First-principles data

TiSiGe (P2/c) | r2SCAN meta-GGA | unit cell volume (Z = 4): 178.6 Å³ | volume per atom: 14.89 Å³
trigonal ZnCdSeTe (P3m1, #156) | DFT-LDA | unit cell volume: 109.7 Å³ | number of atoms in the cell: 4
rhombohedral lead metaantimonate (R3, #146) | PBE+D3(BJ) | unit cell volume (hexagonal axes): 396.3 Å³ | number of atoms in the cell: 27 | volume per atom: 14.68 Å³
orthorhombic Ba<sub>2</sub>MnSe<sub>3</sub> (Pnma, #62) | r2SCAN+rVV10 | unit cell volume (24 atoms): 720.5 Å³ | volume per atom: 30.02 Å³
triclinic Y<sub>2</sub>HgMn<sub>4</sub>Te<sub>4</sub>O<sub>24</sub> (P-1, #2) | r2SCAN+U | unit cell volume (Z = 1): 438.2 Å³ | volume per atom: 12.52 Å³
beta-tin nitride | HSE06 hybrid DFT | unit cell volume (Z = 2): 231.2 Å³
tetragonal La<sub>2</sub>FeNiSi<sub>2</sub> (P4/nmm, #129) | r2SCAN meta-GGA | unit cell volume (Z = 2): 245.0 Å³
monoclinic BaZrAs<sub>2</sub>O<sub>8</sub> (C2/m, #12) | r2SCAN meta-GGA | unit cell volume: 384.9 Å³ | number of atoms in the cell: 24
trigonal GaGeSe (P-3m1, #164) | r2SCAN+rVV10 | unit cell volume: 144.2 Å³ | number of formula units Z: 2
tetragonal GaAlBi<sub>2</sub> (P-4m2, #115) | r2SCAN+rVV10 | unit cell volume: 128.2 Å³ | number of formula units Z: 1
Ca3LaS4 (Cmmm) | r2SCAN meta-GGA | unit cell volume (Z = 2): 380.1 Å³ | volume per atom: 23.76 Å³
tetragonal Hf<sub>4</sub>Ru<sub>3</sub>Zn (P4/mmm, #123) | r2SCAN+rVV10 | unit cell volume (Z = 1): 135.1 Å³ | volume per atom: 16.89 Å³
Ni3Co4 (I4/mmm) | MACE-MPA-0 (machine-learned potential) | unit cell volume (14 atoms): 155.8 Å³
rhombohedral Ti<sub>4</sub>GeN<sub>3</sub> (R-3m, #166) | DFT (PBEsol) | unit cell volume (hexagonal axes): 263.3 Å³ | number of atoms in the cell: 24
monoclinic Sn<sub>2</sub>Si<sub>7</sub>Ge (Cm, #8) | DFT (PBEsol) | unit cell volume: 456.0 Å³ | number of formula units Z: 2
K2MnP2O7 (P-421m) | r2SCAN+U | unit cell volume: 367.0 Å³ | number of formula units Z: 2
Cd5S3Se2 (Cm) | Stillinger-Weber (force field) | unit cell volume: 518.8 Å³ | number of formula units Z: 2
rock-salt hafnium nitride | DFT-LDA | unit cell volume: 89.15 Å³ | number of formula units Z: 4 | volume per atom: 11.14 Å³
orthorhombic Mg<sub>5</sub>Zn<sub>2</sub>In<sub>4</sub> (Pbam, #55) | r2SCAN meta-GGA | unit cell volume (22 atoms): 464.6 Å³ | volume per atom: 21.12 Å³
tetragonal Mg<sub>2</sub>SiSn (I4/mmm, #139) | HSE06 hybrid DFT | unit cell volume: 163.5 Å³ | number of formula units Z: 2 | volume per atom: 20.43 Å³
tetragonal VFe<sub>8</sub>Zn<sub>3</sub>O<sub>16</sub> (P-4m2, #115) | PBE+U | unit cell volume (Z = 1): 312.5 Å³
rhombohedral WRuNiSi<sub>3</sub> (R3m, #160) | r2SCAN meta-GGA | unit cell volume (hexagonal axes): 264.2 Å³ | number of formula units Z: 3
orthorhombic Cd<sub>4</sub>Al (Immm, #71) | SevenNet-l3i5 (machine-learned potential) (remark: doubtful: it relaxed to a cell whose proportions differ from the given one's by over 8%) | unit cell volume: 219.5 Å³ | number of atoms in the cell: 10
SiS2 (P6322) | optB86b-vdW | unit cell volume (12 atoms): 335.8 Å³
NiAs-type niobium monosulfide | DFT (PBEsol) | unit cell volume (4 atoms): 60.52 Å³ | volume per atom: 15.13 Å³
monoclinic TaNi<sub>5</sub> (P2/m, #10) | HSE06 hybrid DFT | unit cell volume (Z = 1): 68.89 Å³
orthorhombic ordered GaP<sub>0.8</sub>Sb<sub>0.2</sub> (Imm2, #44) | PET-MAD-S 1.6 (machine-learned potential) | unit cell volume (20 atoms): 434.1 Å³ | volume per atom: 21.71 Å³
monoclinic Li<sub>3</sub>Tl<sub>2</sub>Br<sub>5</sub> (C2/m, #12) | HSEsol | unit cell volume: 535.8 Å³ | number of formula units Z: 2
orthorhombic selenium dioxide (P2<sub>1</sub>2<sub>1</sub>2<sub>1</sub>, #19) | rVV10 | unit cell volume (12 atoms): 179.1 Å³
W2Pd3Pt3 (C222) | EAM (force field) | unit cell volume: 252.7 Å³ | number of atoms in the cell: 16
orthorhombic LiCH<sub>3</sub>Se<sub>3</sub> (Pna2<sub>1</sub>, #33) | PBE+D3(BJ) | unit cell volume (Z = 4): 642.7 Å³
tetragonal V<sub>8</sub>O (P4<sub>2</sub>/mnm, #136) | r2SCAN meta-GGA | unit cell volume (18 atoms): 223.0 Å³